Calculated properties

Task: estimate the rev-vdW-DF2 result for PtSi2 (#58).
Answer: unit-cell volume 97.46 Å³ and number of atoms in the cell 6

Task: estimate the rev-vdW-DF2 result for AlB4As5 (#160).
Answer: conventional cell volume (hexagonal axes) 466.9 Å³, number of atoms in the cell 30 and volume per atom 15.56 Å³

Q: What does r2SCANh give for La2ThN3Cl (#160)?
A: The unit cell volume (hexagonal axes, Z = 3) is 426.9 Å³.

Q: What does vdW-DF-cx give for Ca2MgNi2 (#71)?
A: The conventional cell volume is 204.6 Å³ and the number of formula units Z is 2.